DFT results

We ran r²SCAN on AgSnGeO5 (C2/c, no. 15) and found that its energy above hull is 62 meV/atom, its cohesive energy is 4.39 eV/atom, its density is 6.25 g/cm³ and its formation energy with spin-orbit coupling is -1.357 eV/atom. When inverse trirutile Mn2TeO6 (P4_2/mnm, no. 136) is calculated with r²SCAN+U, the energy above hull is 0.0 meV/atom, the density is 5.61 g/cm³ and the formation energy with spin-orbit coupling is -1.655 eV/atom. Experiment gives it a density of 5.69 g/cm³ (trirutile, powder, 293 K, pycnometry).